Formula & Symmetry & System & Method & Formation energy [eV/atom] \\
\hline
TlBrCl4 & C2/c, no. 15 & - & r2SCAN+rVV10 & -0.6 \\
MnAl1−xIrx (x = 0.5) & P4/mmm, no. 123 & random-alloy phase & r²SCAN & -0.4 \\